Computed values

Compound, Symmetry, Functional, R(450 nm) [%], R(550 nm) [%], R(633 nm) [%], R(650 nm) [%]
RbPdTe, C2/m, r2SCAN+rVV10, 19, 15, 28, 31
Sr2MgCu3Ga4, P-4m2, r²SCAN, 45, 74, 75, 75
Ca2Pd2Zn3, C2/m, r²SCAN, 46, 64, 72, 74
PtLa5Se4, #139, r2SCAN+rVV10, 19, 18, 27, 32
GaCa2, #62, r²SCAN, 60, 57, 54, 55
Al2AuPtCa, #129, r²SCAN, 66, 71, 74, 75
SrPtSi2, R-3m, r²SCAN, 30, 39, 41, 43
ZnMnLa2C, #123, r²SCAN, 48, 51, 55, 55
Ga2NbHf3, #65, r²SCAN, 54, 51, 52, 52
Ti6P2O, #12, r²SCAN, 51, 57, 56, 56
Fe4NiGe2, R-3m, r²SCAN, 49, 53, 53, 55
Pd5Mg, #65, r²SCAN, 61, 64, 68, 68
Eu2PBr, #166, r2SCAN+rVV10, 23, 21, 20, 20
Ni5Ga, Cmmm, r²SCAN, 61, 65, 67, 67
ZnNi4La2Si3, #115, r²SCAN, 44, 50, 55, 54
Ir5NbHf6, #65, r²SCAN, 50, 54, 55, 55
Ca2Au3Zn2, C2/m, r²SCAN, 65, 68, 71, 71
Fe2MnB4, #71, r²SCAN, 46, 54, 55, 54
Pt5HfP, #123, r²SCAN, 56, 53, 54, 54
IrTi3Se6, #148, r²SCAN, 37, 36, 38, 40
IrRuTi2, #225, r²SCAN, 56, 53, 54, 53
Sn3Hf5, #193, r²SCAN, 49, 54, 54, 52
GaMg2, #190, r²SCAN, 79, 76, 75, 74
Ir4Pt, I4/m, r²SCAN, 75, 74, 75, 76
ZnRh2YCa, #44, r²SCAN, 44, 49, 51, 52
Ga5Sc3, #63, r²SCAN, 50, 53, 54, 55
Al4CuNi3Y2, #115, r²SCAN, 49, 56, 64, 64
YNi4Zn, F-43m, r²SCAN, 47, 63, 69, 69
RuSb4, #15, r2SCAN+rVV10, 53, 51, 50, 50
La2PdPt3Al2, P3m1, r²SCAN, 44, 39, 51, 53
AlIn4Mg3, #139, r²SCAN, 87, 87, 86, 86
Sr2Pd4Ge3Sb, P-4m2, r²SCAN, 40, 63, 66, 68